Formula & Symmetry & Method & Result \\
\hline
In2Sc3Te6Tl & No. 12 & LDA & cell volume V 688.3 Å³; number of atoms in the cell 24 \\
MgMoN2 & P63/mmc & optB88-vdW & cell volume V (Z = 2) 78.12 Å³ \\
zinc-blende AlP & - & GFN1-xTB (tight binding) & cell volume V 172.0 Å³; number of formula units Z 4; volume per atom 21.49 Å³ \\
Co2Hf3Ni2Si5 & No. 25 & r²SCAN & cell volume V (12 atoms) 182.0 Å³ \\
Ba2CaSr & No. 44 & HSE06 & cell volume V 460.4 Å³; number of formula units Z 2; volume per atom 57.55 Å³ \\
Co2FeTi2 & No. 71 & SevenNet-l3i5 (machine-learned potential) & cell volume V 135.9 Å³; number of atoms in the cell 10; volume per atom 13.59 Å³ \\
LaMnPtGe2 & I-4m2 & PET-OMat-S (machine-learned potential) & cell volume V (10 atoms) 194.5 Å³ \\
Al2Co3Ir2Pt & No. 47 & r²SCAN & cell volume V (Z = 1) 105.3 Å³ \\
YZn2Ga2 & Fmmm & MACE-MPA-0 (machine-learned potential) & cell volume V 369.6 Å³; number of formula units Z 4 \\
B4MnNb & No. 47 & PBEsol & cell volume V 50.20 Å³; number of formula units Z 1; volume per atom 8.367 Å³ \\
Ba2N & No. 166 & PBEsol & cell volume V (hexagonal axes, 9 atoms) 302.2 Å³; volume per atom 33.58 Å³ \\
AuO & No. 131 & BLYP & cell volume V (4 atoms) 65.69 Å³ \\